DFT results

* SnI2F2 [Cmce]: r2SCAN+rVV10 unit-cell volume 567.2 Å³, number of atoms in the cell 20
* magnesium scandium selenide [R-3m]: vdW-DF3-opt2 volume of the conventional unit cell (hexagonal axes, 21 atoms) 574.1 Å³
* CaGeF [R-3m]: r²SCAN conventional cell volume (hexagonal axes) 334.4 Å³, number of atoms in the cell 18
* rock-salt cesium fluoride [Fm-3m]: MACE-MPA-0 (machine-learned potential) volume of the conventional unit cell (Z = 4) 226.3 Å³, volume per atom 28.29 Å³
* tantalum niobium nitride TaNb2N3 [R32]: PET-OMAD-S (machine-learned potential) unit-cell volume (hexagonal axes, 18 atoms) 191.9 Å³
* W3Sn2 intermetallic [P-3m1]: r²SCAN unit cell volume (Z = 16) 1832 Å³, volume per atom 22.90 Å³
* Ag5NiSn2 [Pmm2]: PET-MAD-S 1.6 (machine-learned potential) cell volume V 142.5 Å³, number of formula units Z 1
* hafnium zirconium niobium oxide HfZr2NbO [P4/mmm]: r²SCAN conventional cell volume 89.40 Å³, number of atoms in the cell 5